DFT results

Formula	Symmetry	Method	Cell volume (6 atoms) [Å³]	Volume per atom [Å³]
Al2AsGaP2	P3m1, no. 156	WC	129.0	21.50